First-principles data

[a dielectric-dependent hybrid + SOC] K0.5Na0.5NbO3/CaZrO3 on KTa0.25Nb0.75O3(001) (remark: this method failed a lab check: barrier for electrons): electron barrier from the first layer into the second = 2.723 eV
[HSE06 + SOC] ZnxMg1−xSe (x = 0.9375)/Ge, (110) orientation, at the in-plane lattice constant of Ge (remark: this method failed a lab check: barrier for electrons): electron barrier from the first layer into the second = -0.045 eV
[HSE06 + SOC] ZnxCd1−xSe (x = 0.6875)/ZnSe, (001) orientation, at the in-plane lattice constant of GaAs: electron barrier from the first layer into the second = 0.347 eV, hole barrier from the first layer into the second = 0.082 eV, calculated first layer's gap = 1.890 eV, calculated second layer's gap = 2.318 eV
[HSE06 + SOC] In0.75Ga0.25As0.9375Sb0.0625/Al0.9375Ga0.0625As0.3125Sb0.6875, (001) orientation, at the in-plane lattice constant of InAs: electron barrier from the first layer into the second = 1.214 eV, hole barrier from the first layer into the second = 0.009 eV, calculated first layer's gap = 0.176 eV, calculated second layer's gap = 1.398 eV